Calculated properties

monoclinic Fe2RuIr8 (C2/m) by PBEsol+DMFT (remark: not the ground state) => γel 48.06 mJ/(mol K²)
La3Rh2NiSn3 (P-62m), (10-10) surface, 6.5 Å film by PBEsol+DMFT => γel 15.687 mJ/(mol K²)
1T-titanium diselenide (TiSe2), [1-100], [0001] shear strain component = +3% by PBEsol+DMFT => γel 1.710 mJ/(mol K²)
orthorhombic HfMoSi (Fmmm) by PBEsol+DMFT => γel 4.671 mJ/(mol K²)
tetragonal TaPdNi2 (P4/mmm), cell parameters taken from TaFeNi2 by PBEsol+DMFT => γel 17.004 mJ/(mol K²)
cubic Nb6GeSb (Pm-3), superlattice with a 1 + 1 repeat by PBEsol+DMFT => γel 31.408 mJ/(mol K²)
orthorhombic Hf3NiC (Cmcm) by PBEsol+DMFT => γel 8.585 mJ/(mol K²)
HfNiSb (Pmma) by PBEsol+DMFT => γel 4.410 mJ/(mol K²)
Cu2STe (P-4m2), +2.4% biaxial strain in the (100) plane, other dimensions held by PBEsol+DMFT => γel 5.424 mJ/(mol K²)
orthorhombic Ni4Pd (Immm) by PBEsol+DMFT => γel 126.60 mJ/(mol K²)
monoclinic NiVO4 (P2/c), cell parameters taken from FeVO4 by PBEsol+DMFT => γel 38.424 mJ/(mol K²)
MnFe3Al2 (Cmmm) by PBEsol+DMFT => γel 74.40 mJ/(mol K²)
hexagonal Ti3ZnO (P63/mmc) by PBEsol+DMFT => γel 14.305 mJ/(mol K²)
211 MAX phase Nb2AlC, uniaxial strain ∥ [11-20]: +3.6%, transverse dimensions constant by PBEsol+DMFT => γel 4.540 mJ/(mol K²); vs expt.: unstrained Nb2AlC (MAX phase, P63/mmc): Sommerfeld coefficient 6 mJ/(mol K²) (low-temperature heat capacity)
W3MoSi2 (Fmm2) by PBEsol+DMFT => γel 8.436 mJ/(mol K²)
trigonal Co2Ga2Sn (P-3m1) by PBEsol+DMFT => γel 11.145 mJ/(mol K²)